At the DFT-r2SCAN level, Al<sub>2</sub>PdNb in P4/mmm shows a permittivity at 633 nm (ε1) of 0.86 and a permittivity at 633 nm (ε2) of 22. At the DFT-r2SCAN level, Mo2Pd3Pt2 in C2/m shows a permittivity at 633 nm (ε1) of -6.4 and a permittivity at 633 nm (ε2) of 36. At the DFT-r2SCAN level, Am<sub>2</sub>YO<sub>6</sub> in Immm shows a permittivity at 633 nm (ε1) of 2.0 and a permittivity at 633 nm (ε2) of 2.9. According to DFT-r2SCAN, Ga<sub>2</sub>RuCo in P4/mmm has a permittivity at 633 nm (ε1) of -0.53 and a permittivity at 633 nm (ε2) of 15. At the DFT-r2SCAN level, orthorhombic Tb$_2$CuGe$_6$ in Amm2, No. 38 shows a permittivity at 633 nm (ε1) of -5.4 and a permittivity at 633 nm (ε2) of 24. According to DFT-r2SCAN, NiIrZn in C2/m has a permittivity at 633 nm (ε1) of -9.4 and a permittivity at 633 nm (ε2) of 25. According to DFT-r2SCAN, InAu<sub>3</sub>Sb<sub>2</sub> in I4/mmm has a permittivity at 633 nm (ε1) of -34 and a permittivity at 633 nm (ε2) of 32. According to DFT-r2SCAN, SnAu<sub>4</sub>Mg<sub>2</sub> in C2/m has a permittivity at 633 nm (ε1) of -24 and a permittivity at 633 nm (ε2) of 22. At the DFT-r2SCAN level, Zr<sub>4</sub>C<sub>2</sub>BiAs in P-6m2 shows a permittivity at 633 nm (ε1) of -2.3 and a permittivity at 633 nm (ε2) of 16. According to DFT-r2SCAN, Sr-122 in I4/mmm has a permittivity at 633 nm (ε1) of 5.9 and a permittivity at 633 nm (ε2) of 17. According to DFT-r2SCAN, Mg4PdPt3 in R-3m has a permittivity at 633 nm (ε1) of -11 and a permittivity at 633 nm (ε2) of 13. At the DFT-r2SCAN level, GaCuPd<sub>4</sub>As in P4/mmm shows a permittivity at 633 nm (ε1) of -4.6 and a permittivity at 633 nm (ε2) of 18.